Calculated properties

Na₅Al(PO₄)₂F₂ (P-3), evaluated at temperature T = 300 K; r²SCAN; κL,a 1.3 W/mK; κ_lat (b axis) 1.3 W/mK; κ_lat (c axis) 1.4 W/mK
tetragonal PdO (P4₂/mmc), evaluated at temperature T = 600 K; r²SCAN; lattice thermal conductivity 37 W/mK; lattice thermal conductivity κ_pure of isotopically pure material 40 W/mK; lattice contribution to the thermal conductivity with 100 nm grains 23 W/mK; phonon thermal diffusivity Dph 12 mm²/s; volumetric heat capacity at constant volume 3.08 MJ/(m³ K); anharmonic linewidth/frequency (heat-capacity-weighted, %) 0.82
Eu₂GeOsO₈ (C2), evaluated at temperature T = 600 K; r²SCAN; κL,a 2.2 W/mK; κ_lat (b axis) 1.7 W/mK; κ_lat (c axis) 2.3 W/mK
SbSBr (Pnma), evaluated at temperature T = 300 K; r2SCAN+rVV10; lattice thermal conductivity 1.3 W/mK; lattice thermal conductivity κ_pure of isotopically pure material 1.3 W/mK; lattice contribution to the thermal conductivity with 100 nm grains 1.1 W/mK; phonon thermal diffusivity Dph 0.91 mm²/s; volumetric heat capacity at constant volume 1.46 MJ/(m³ K); anharmonic linewidth/frequency (heat-capacity-weighted, %) 5.3
BaPdTeO₆ (P312), evaluated at temperature T = 600 K; r²SCAN; κL,a 4.9 W/mK; κ_lat (b axis) 4.9 W/mK; κ_lat (c axis) 2.2 W/mK
Mg2TeSe (R3m), at 300 K; r2SCAN+rVV10; lattice thermal conductivity 12 W/mK; lattice thermal conductivity κ_pure of isotopically pure material 13 W/mK; lattice contribution to the thermal conductivity with 100 nm grains 6.2 W/mK; phonon thermal diffusivity Dph 9.4 mm²/s; volumetric heat capacity at constant volume 1.30 MJ/(m³ K); anharmonic linewidth/frequency (heat-capacity-weighted, %) 0.85
BaRh(PO₄)₂ (C2/m), evaluated at temperature T = 300 K; r²SCAN; κL,a 2.5 W/mK; κ_lat (b axis) 3.6 W/mK; κ_lat (c axis) 1.6 W/mK
Ca3TeSe2 (P-3m1), at 600 K; r2SCAN+rVV10; κL,a 3.5 W/mK; κ_lat (b axis) 3.5 W/mK; κ_lat (c axis) 3.5 W/mK
Sc₂CrTeO₈ (Cmmm), evaluated at temperature T = 300 K; r²SCAN; lattice thermal conductivity 18 W/mK; lattice thermal conductivity κ_pure of isotopically pure material 18 W/mK; lattice contribution to the thermal conductivity with 100 nm grains 11 W/mK; phonon thermal diffusivity Dph 6.5 mm²/s; volumetric heat capacity at constant volume 2.71 MJ/(m³ K); anharmonic linewidth/frequency (heat-capacity-weighted, %) 1.3
YScSi2O7 (C2), at 600 K; r²SCAN; lattice thermal conductivity 3.8 W/mK; lattice thermal conductivity κ_pure of isotopically pure material 3.8 W/mK; lattice contribution to the thermal conductivity with 100 nm grains 3.1 W/mK; phonon thermal diffusivity Dph 1.3 mm²/s; volumetric heat capacity at constant volume 3.00 MJ/(m³ K); anharmonic linewidth/frequency (heat-capacity-weighted, %) 3.3
Na₂MgGeO₄ (Pc), evaluated at temperature T = 300 K; r²SCAN; lattice thermal conductivity 7.5 W/mK; lattice thermal conductivity κ_pure of isotopically pure material 7.5 W/mK; lattice contribution to the thermal conductivity with 100 nm grains 4.8 W/mK; phonon thermal diffusivity Dph 3.1 mm²/s; volumetric heat capacity at constant volume 2.38 MJ/(m³ K); anharmonic linewidth/frequency (heat-capacity-weighted, %) 1.8
orthorhombic YF₃, evaluated at temperature T = 600 K; r²SCAN; lattice thermal conductivity 2.4 W/mK; lattice thermal conductivity κ_pure of isotopically pure material 2.4 W/mK; lattice contribution to the thermal conductivity with 100 nm grains 2.2 W/mK; phonon thermal diffusivity Dph 0.73 mm²/s; volumetric heat capacity at constant volume 3.32 MJ/(m³ K); anharmonic linewidth/frequency (heat-capacity-weighted, %) 5.8
Sr2LuIrO6 (P21/c), at 600 K; r²SCAN; κL,a 2.0 W/mK; κ_lat (b axis) 2.1 W/mK; κ_lat (c axis) 2.1 W/mK
Te₂SeO₇ (Pmn2₁), evaluated at temperature T = 300 K; r2SCAN+rVV10; κL,a 1.3 W/mK; κ_lat (b axis) 1.3 W/mK; κ_lat (c axis) 2.3 W/mK
Gd₂OSe₂ (Pnma), evaluated at temperature T = 300 K; r²SCAN; lattice thermal conductivity 2.9 W/mK; lattice thermal conductivity κ_pure of isotopically pure material 2.9 W/mK; lattice contribution to the thermal conductivity with 100 nm grains 2.1 W/mK; phonon thermal diffusivity Dph 1.7 mm²/s; volumetric heat capacity at constant volume 1.68 MJ/(m³ K); anharmonic linewidth/frequency (heat-capacity-weighted, %) 1.5
Ba₃Cr₂S₆ (R-3c), evaluated at temperature T = 300 K; r²SCAN; lattice thermal conductivity 2.2 W/mK; lattice thermal conductivity κ_pure of isotopically pure material 2.2 W/mK; lattice contribution to the thermal conductivity with 100 nm grains 1.6 W/mK; phonon thermal diffusivity Dph 1.3 mm²/s; volumetric heat capacity at constant volume 1.61 MJ/(m³ K); anharmonic linewidth/frequency (heat-capacity-weighted, %) 2.2
Cr₂Se₃ (P-31c), evaluated at temperature T = 600 K; r²SCAN (remark: metallic, and in good metals electrons carry most of the heat; the lattice part leaves out scattering by electrons, so may be too high); lattice thermal conductivity 3.3 W/mK; lattice thermal conductivity κ_pure of isotopically pure material 3.3 W/mK; lattice contribution to the thermal conductivity with 100 nm grains 2.5 W/mK; phonon thermal diffusivity Dph 1.7 mm²/s; volumetric heat capacity at constant volume 1.99 MJ/(m³ K); anharmonic linewidth/frequency (heat-capacity-weighted, %) 2.1
LaPS₄ (I4₁/acd), evaluated at temperature T = 600 K; r2SCAN+rVV10; κL,a 1.2 W/mK; κ_lat (b axis) 1.2 W/mK; κ_lat (c axis) 1.3 W/mK
cubic YOF (F-43m), evaluated at temperature T = 300 K; r²SCAN; lattice thermal conductivity 14 W/mK; lattice thermal conductivity κ_pure of isotopically pure material 14 W/mK; lattice contribution to the thermal conductivity with 100 nm grains 9.4 W/mK; phonon thermal diffusivity Dph 5.2 mm²/s; volumetric heat capacity at constant volume 2.63 MJ/(m³ K); anharmonic linewidth/frequency (heat-capacity-weighted, %) 2.4
Ba₂Ni₃F₁₀ (C2/m), evaluated at temperature T = 300 K; r2SCAN+U; κL,a 1.5 W/mK; κ_lat (b axis) 1.6 W/mK; κ_lat (c axis) 1.3 W/mK
Dy₄B₆O₁₅ (C2/c), evaluated at temperature T = 300 K; r²SCAN; lattice thermal conductivity 4.1 W/mK; lattice thermal conductivity κ_pure of isotopically pure material 4.1 W/mK; lattice contribution to the thermal conductivity with 100 nm grains 3.1 W/mK; phonon thermal diffusivity Dph 1.6 mm²/s; volumetric heat capacity at constant volume 2.57 MJ/(m³ K); anharmonic linewidth/frequency (heat-capacity-weighted, %) 1.6
Mg₂Ga₂Se₃S₂ (P-3m1), evaluated at temperature T = 600 K; r2SCAN+rVV10; lattice thermal conductivity 3.8 W/mK; lattice thermal conductivity κ_pure of isotopically pure material 3.9 W/mK; lattice contribution to the thermal conductivity with 100 nm grains 2.9 W/mK; phonon thermal diffusivity Dph 2.1 mm²/s; volumetric heat capacity at constant volume 1.84 MJ/(m³ K); anharmonic linewidth/frequency (heat-capacity-weighted, %) 4.2
Cd₂P₂Se₆ (R-3), evaluated at temperature T = 300 K; r2SCAN+rVV10; lattice thermal conductivity 1.3 W/mK; lattice thermal conductivity κ_pure of isotopically pure material 1.3 W/mK; lattice contribution to the thermal conductivity with 100 nm grains 0.98 W/mK; phonon thermal diffusivity Dph 0.84 mm²/s; volumetric heat capacity at constant volume 1.54 MJ/(m³ K); anharmonic linewidth/frequency (heat-capacity-weighted, %) 3.3
LiTa3O8 (C2/c), at 300 K; r²SCAN; κL,a 2.9 W/mK; κ_lat (b axis) 2.9 W/mK; κ_lat (c axis) 4.3 W/mK
Ba₂CoGe₂O₇ (P-42₁m), evaluated at temperature T = 600 K; r2SCAN+U; κL,a 1.4 W/mK; κ_lat (b axis) 1.4 W/mK; κ_lat (c axis) 1.1 W/mK
ordered W₀.₇₅Mo₀.₂₅Se₀.₅S₁.₅ (P3m1), evaluated at temperature T = 600 K; r2SCAN+rVV10; κL,a 61 W/mK; κ_lat (b axis) 61 W/mK; κ_lat (c axis) 0.43 W/mK
YPaSe4 (C2/m), at 300 K; r2SCAN+rVV10; κL,a 3.4 W/mK; κ_lat (b axis) 9.6 W/mK; κ_lat (c axis) 8.2 W/mK
Ba₃CoSb₂O₉ (P-3m1), evaluated at temperature T = 300 K; r2SCAN+U; κL,a 4.7 W/mK; κ_lat (b axis) 4.7 W/mK; κ_lat (c axis) 4.2 W/mK
Gd(SO₄)(OH) (P2₁/c), evaluated at temperature T = 300 K; r²SCAN; lattice thermal conductivity 2.3 W/mK; lattice thermal conductivity κ_pure of isotopically pure material 2.3 W/mK; lattice contribution to the thermal conductivity with 100 nm grains 1.9 W/mK; phonon thermal diffusivity Dph 0.96 mm²/s; volumetric heat capacity at constant volume 2.37 MJ/(m³ K)
Y3Mg2TiS8 (R-3m), at 300 K; r²SCAN; lattice thermal conductivity 7.1 W/mK; lattice thermal conductivity κ_pure of isotopically pure material 7.1 W/mK; lattice contribution to the thermal conductivity with 100 nm grains 3.6 W/mK; phonon thermal diffusivity Dph 4.4 mm²/s; volumetric heat capacity at constant volume 1.60 MJ/(m³ K); anharmonic linewidth/frequency (heat-capacity-weighted, %) 1.3
Pt₂In₂O₇ (Fd-3m), evaluated at temperature T = 600 K; r²SCAN; lattice thermal conductivity 7.4 W/mK; lattice thermal conductivity κ_pure of isotopically pure material 7.4 W/mK; lattice contribution to the thermal conductivity with 100 nm grains 4.3 W/mK; phonon thermal diffusivity Dph 2.2 mm²/s; volumetric heat capacity at constant volume 3.34 MJ/(m³ K); anharmonic linewidth/frequency (heat-capacity-weighted, %) 2.6
Pr2Mn2O3Se2 (I4/mmm), at 300 K; r²SCAN; lattice thermal conductivity 2.2 W/mK; lattice thermal conductivity κ_pure of isotopically pure material 2.2 W/mK; lattice contribution to the thermal conductivity with 100 nm grains 1.9 W/mK; phonon thermal diffusivity Dph 1.0 mm²/s; volumetric heat capacity at constant volume 2.07 MJ/(m³ K); anharmonic linewidth/frequency (heat-capacity-weighted, %) 7.8